First-principles data

[PET-OMat-S (machine-learned potential)] Sr2YScAu4Zn4 (space group C2/m): volume = 22.7 Å³ per atom
[r2SCAN meta-GGA] La2Cu3SnGe4 (space group P-4m2), 119Sn Mössbauer spectrum: isomer shift against CaSnO3 or SnO2 (Sn) = 1.98 mm/s, quadrupole splitting (Sn) = 0.98 mm/s, field gradient Vzz (Sn) = -11.8 ×10²¹ V/m², field gradient's asymmetry (Sn) = 0.00
[r2SCAN meta-GGA] tetragonal Co₂V₂Y (space group I4/mmm): formation energy = -0.05 eV per atom
[r2SCAN meta-GGA] hexagonal Al₃AuCa₂ (space group P6₃/mmc): electrons per atom (filled shells, Au 5d) = 9.6, band centre from the Fermi level (filled shells, Au 5d) = -5.53 eV, electrons per atom (filled shells, Al 3p) = 2.8, band centre from the Fermi level (filled shells, Al 3p) = -2.94 eV